tetragonal LaRhGeO in P4/nmm
functional: r²SCAN, intrinsic part, bands filled at 300 K
collinear spin Hall conductivity from r2SCAN with spins parallel to the spin current: 74 ħ/e S/cm
spin-Hall conductivity (SHC) at the r²SCAN level: 76 ħ/e S/cm